formula  space group  functional  result
tetragonal ZnCdO2  P-4m2, #115  AM05  volume of the unit cell 55.14 Å³; number of formula units Z 1
La2Y2SnGeO  Cmcm  SevenNet-0 (machine-learned potential)  volume of the unit cell (28 atoms) 728.6 Å³; volume per atom 26.02 Å³
hexagonal HfTiAl3C4  P-6m2, #187  PBEsol  volume of the unit cell (18 atoms) 200.4 Å³
cubic ScRuGe2  Fm-3m, #225  r2SCAN  volume of the unit cell (Z = 4) 252.8 Å³